At the r2SCAN meta-GGA level, Hf2ZrC3 in P2/m shows a unit-cell volume (Z = 2) of 151.8 Å³ and a volume per atom of 12.65 Å³.